Task: estimate the DFT-r2SCAN result for hexagonal Y₃NiSn₃Ge₂ (P6̄2m).
Answer: states at Fermi level with spin-orbit coupling 0.56 per eV per atom

Q: What does DFT-r2SCAN give for monoclinic La₃AuAl₃ (C2/m)?
A: The states at Fermi level with spin-orbit coupling is 0.69 per eV per atom.